[r²SCAN+rVV10] ZrSeS (space group P21/m): largest phonon frequency in the Brillouin zone = 332 1/cm, maximum longitudinal phonon frequency at the Gamma point = 328 1/cm, first moment of the normalized phonon density of states = 184 1/cm, Debye temperature from the first moment of the phonon density of states = 352 K, largest phonon DOS gap = 0 1/cm, ZPE = 34.2 meV per atom
[r²SCAN+D4] C6H4N2O (space group P21/c), at 1 GPa (remark: doubtful): hole effective mass (harmonic mean over directions) = 3.792 m_e